First-principles data

r2SCAN meta-GGA gives Ta3Sb (Pm-3n) a λ_dip (reflectance) of 550 nm and a reflectivity at the bottom of the spectral dip of 51 %.

r2SCAN+U predicts that Mg30ZnCrO32 (P4/mmm) has a dNN(Zn–O) of 2.00 angstrom, a dNN(Mg–O) of 2.04 angstrom and a dNN(Cr–O) of 2.10 angstrom.

r2SCAN meta-GGA predicts that Zr6SnPb (P-6m2) (1 + 1 superlattice) has an electronic density of states near the Fermi level (within about 0.4 eV) of 0.898 states/eV per atom.

r2SCAN meta-GGA predicts that Mg2Cu2AgZn5 (P4/mbm) has an electric field gradient Vzz at Mg of -1.84 ×10²¹ V/m², a quadrupole asymmetry parameter for magnesium of 0.10, an absolute value of eQV_zz/h at the magnesium nucleus of 8.86 MHz, a highest zero-field quadrupole resonance frequency of the Mg nuclei of 2.65 MHz, an electric field gradient Vzz at Cu of 2.79 ×10²¹ V/m² and a quadrupole asymmetry parameter for copper of 0.38.

r2SCAN with HSE06 band edges predicts that an O self-interstitial in Sr4Ta2O9 (P6_3/m) (remark: further charges may be stable) has a (0/−) charge transition level above the VBM of 2.44 eV, a (0/−) charge transition level below the CBM of 3.45 eV, a (−/2−) charge transition level above the VBM of 2.59 eV and a (−/2−) charge transition level below the CBM of 3.30 eV.

r2SCAN meta-GGA predicts that the (101) surface of SrIr2As2 (I4/mmm) (ending in As over Ir) has an outward displacement of the outermost As atoms relative to the slab centre of 0.10 angstrom.

r2SCAN+DMFT at 600 K with a fixed double counting, paramagnetic predicts that Nd3Ni2Al5 (P4/mbm) (remark: 4f levels left out; 4f moments left out) has a charge gap of the paramagnetic DMFT solution of 0.0 eV, a mass enhancement m*/m from DFT+DMFT of 1.05, a Sommerfeld parameter γ per f.u. in dynamical mean-field theory (DMFT) of 5.6 mJ/(mol K²), a maximum root-mean-square z component of the instantaneous local moment in DMFT of 0.97 Bohr magnetons and a largest PM-state long-lived site magnetic moment along one axis calculated with DMFT of 0.01 Bohr magnetons.

BLYP predicts that a slab cut parallel to the (101) plane of CaY4Pt5 (~10 Å slab cut parallel to the {510} planes of the cubic parent structure) has a calculated VBM–CBM gap of 0.00 eV.

r2SCAN meta-GGA gives Ce3AlVS7 (P6_3) (at T = 600 K) a phonon frequency below which 50% of the heat is carried of 38 cm⁻¹ and a phonon frequency below which 90% of the heat is carried of 130 cm⁻¹.

r2SCAN meta-GGA predicts that LiLuTi2O6 (R3) has a crystal density of 5.59 g/cm3, an E_hull (compound itself excluded from the hull) of 27 meV atom⁻¹ and an atomization energy per atom of 6.57 eV/atom.

r2SCAN meta-GGA predicts that Zr4Bi2Sb (I-42d) has an unscreened Drude plasma energy of 2.19 eV, a minimum Drude plasma frequency over polarization directions of 2.05 eV, a lowest plasmon frequency of 16.76 eV, a solar absorptance of an opaque sample of 48 %, a T_vis of a 10 nm film of 32 % and a hyperbolic window width of 0.00 eV.

r2SCAN meta-GGA predicts that BaAgGa6 (P4/mmm) has an elastic stiffness constant C44 of 20.93 GPa, a polycrystalline Poisson's ratio ν (Hill average) of 0.332, a polycrystalline longitudinal sound velocity of 3.730 km/s, a vt (polycrystal) of 1.870 km/s and a θD^el of 226.1 K.